Computed values

[r2SCAN] PtHfSc in Pnma: colour CIELAB (L*) = 73, colour CIELAB (a*) = 0.00, colour CIELAB (b*) = 6, colour CIELAB (C*) = 6
[r2SCAN] Ga4Zn4Sc3 in Immm: colour CIELAB (L*) = 77, colour CIELAB (a*) = 2, colour CIELAB (b*) = 0.00, colour CIELAB (C*) = 2